Simulation summary

Calculations on AgBaSeTe₂Y in Cmcm with r²SCAN+rVV10 yield an Ag 4d electron count per atom (filled states) of 9.8, a band center ε_4d − E_VBM of occupied Ag states of -4.18 eV, a Ba 5p electron count per atom (filled states) of 6.0, a band center ε_5p − E_VBM of occupied Ba states of -13.29 eV, an Y 4d electron count per atom (filled states) of 1.9 and a Te 5s electron count per atom (filled states) of 1.8.

With r²SCAN, we obtain for ScSn₆V₆ in P6/mmm a Sn 5p electron count per atom (filled states) of 2.9 and an E_F-referenced center of mass of the occupied Sn 5p partial DOS of -3.11 eV.